First-principles data

## orthorhombic AgAlO2, Mn at the Al position
r2SCAN with HSE06 band edges results
remark: further charges may be stable
number of unpaired electrons (q = +2): 2
number of unpaired electrons (q = +1): 3
number of unpaired electrons (q = 0): 4

## SrGaAlS4 in No. 125, vacant Ga site
r2SCAN with HSE06 band edges results
remark: further charges may be stable
number of unpaired electrons (q = +3): 0.00
number of unpaired electrons (q = +1): 0.00
number of unpaired electrons (q = -1): 0.00
number of unpaired electrons (q = -2): 1
number of unpaired electrons (q = -3): 0.00

## Sr3SbBO3 in No. 194, Sb on the O site
r2SCAN with HSE06 band edges results
number of unpaired electrons (q = +3): 0.00
number of unpaired electrons (q = +2): 1
number of unpaired electrons (q = +1): 0.00
number of unpaired electrons (q = 0): 1
number of unpaired electrons (q = -1): 0.00

## 24R-SiC, Ni at the Si position, site at 0 0 0.71, multiplicity 3, Wyckoff letter a
r2SCAN with HSE06 band edges results
number of unpaired electrons (q = +2): 0.00
number of unpaired electrons (q = +1): 1
number of unpaired electrons (q = 0): 2
number of unpaired electrons (q = -1): 3

## Ga2TeS4 in No. 87, vacant Ga site
r2SCAN+rVV10 with HSE06 band edges results
remark: further charges may be stable
number of unpaired electrons (q = +2): 1
number of unpaired electrons (q = 0): 3
number of unpaired electrons (q = -1): 2
number of unpaired electrons (q = -2): 1
number of unpaired electrons (q = -3): 0.00

## BaSc2Si3O10 in P21/m, La on Ba's site
r2SCAN with HSE06 band edges results
number of unpaired electrons (q = +1): 0.00
number of unpaired electrons (q = 0): 1
number of unpaired electrons (q = -1): 2

## KAuS5 in No. 72, Cl at the S position, crystallographic position 8j, x/a = 0.07, y/b = 0.16, z/c = 0
r2SCAN with HSE06 band edges results
number of unpaired electrons (q = +1): 0.00
number of unpaired electrons (q = 0): 1
number of unpaired electrons (q = -1): 2

## IrSiS in No. 14, F at the S position
r2SCAN with HSE06 band edges results
remark: further charges may be stable
number of unpaired electrons (q = +1): 0.00
number of unpaired electrons (q = 0): 1

## Tl3Cu3Ta2S8 in C2, Ti on Ta's site
r2SCAN+rVV10 with HSE06 band edges results
remark: further charges may be stable
number of unpaired electrons (q = 0): 1
number of unpaired electrons (q = -1): 0.00

## Ga2S3 in No. 44, Si at the Ga position
r2SCAN with HSE06 band edges results
number of unpaired electrons (q = +1): 0.00
number of unpaired electrons (q = 0): 1
number of unpaired electrons (q = -1): 0.00

## BiTa7O19 in No. 188, N at the O position, Wyckoff position 12l (0.1, 0.38, 0.06)
r2SCAN with HSE06 band edges results
remark: further charges may be stable
number of unpaired electrons (q = +2): 1
number of unpaired electrons (q = -1): 0.00

## Li4WO5 in No. 2, vacant W site
r2SCAN with HSE06 band edges results
number of unpaired electrons (q = +1): 1
number of unpaired electrons (q = 0): 0.00
number of unpaired electrons (q = -1): 1
number of unpaired electrons (q = -2): 0.00
number of unpaired electrons (q = -4): 2